Simulation summary

La3WO6(BO3) (P6_3) by r2SCAN → strongest Raman line 800 cm-1, strongest Raman line percent of area 19, strongest Raman line efficiency 130 ×10⁻⁹ per cm per sr, total Raman efficiency 680 ×10⁻⁹ per cm per sr, mean electronic permittivity 4.21
Ag2MgSiTe4 (I-42m) by r²SCAN+rVV10 and r²SCAN → strongest Raman line 150 cm-1, strongest Raman line percent of area 62, strongest Raman line efficiency 8900 ×10⁻⁹ per cm per sr, total Raman efficiency 14000 ×10⁻⁹ per cm per sr, mean electronic permittivity 7.99
Ru2VGa (Fm-3m) by r2SCAN → strongest Raman line 252 cm-1
Y3AlS6 (yttrium aluminum sulfide) (Cmc2_1) by r2SCAN → strongest Raman line 86 cm-1, strongest Raman line percent of area 9, strongest Raman line efficiency 110 ×10⁻⁹ per cm per sr, total Raman efficiency 1200 ×10⁻⁹ per cm per sr, mean electronic permittivity 5.68
Ba3Ta6Si4O26 (P-62m) by r2SCAN → strongest Raman line 81 cm-1, strongest Raman line percent of area 9, strongest Raman line efficiency 33 ×10⁻⁹ per cm per sr, total Raman efficiency 360 ×10⁻⁹ per cm per sr, mean electronic permittivity 3.83
perrierite-type Sr4Ti5Si4O22 (C2/m) by r2SCAN → strongest Raman line 268 cm-1, strongest Raman line percent of area 13, strongest Raman line efficiency 130 ×10⁻⁹ per cm per sr, total Raman efficiency 1000 ×10⁻⁹ per cm per sr, mean electronic permittivity 3.99
RhSbTe (P213) by r2SCAN → strongest Raman line 176 cm-1, strongest Raman line percent of area 52, strongest Raman line efficiency 30000 ×10⁻⁹ per cm per sr, total Raman efficiency 58000 ×10⁻⁹ per cm per sr, mean electronic permittivity 23.16
Cu2Al2TeSe3 (C2) by r2SCAN → strongest Raman line 172 cm-1, strongest Raman line percent of area 38, strongest Raman line efficiency 1800 ×10⁻⁹ per cm per sr, total Raman efficiency 4700 ×10⁻⁹ per cm per sr, mean electronic permittivity 7.42